DFT results

According to GGA-PBE, orthorhombic Fe2PtNi (space group Pmm2) (remark: another spin order may be lower) has a magnetic moment of 6.37 μB per formula unit. At the LDA level, orthorhombic Ni2GeSi (space group Pmn2_1) shows a net magnetic moment of 0.00 μB per formula unit. According to r2SCAN+rVV10, tetragonal KTlCl4 (space group I4_1/a) has a total magnetic moment of 0.00 μB/formula unit. According to r2SCAN+rVV10, monoclinic ZrW2O7 (space group P2_1/c) has a total moment μ_tot of 0.00 μB per formula unit. According to GGA-PBE, orthorhombic ScFeRh (space group Imma) (remark: another spin order may be lower) has a total magnetization per formula unit of 2.09 μ_B. According to r²SCAN, monoclinic CuGeSiP3 (space group Cc) has a net moment of 0.00 μB/formula unit. According to r²SCAN, orthorhombic Y2NiSn6 (space group Amm2) has a total spin moment per formula unit of 0.00 μB. At the HSE level, monoclinic CaZnSi7P2 (space group P2_1/m) shows a net magnetic moment of 0.00 μB per formula unit.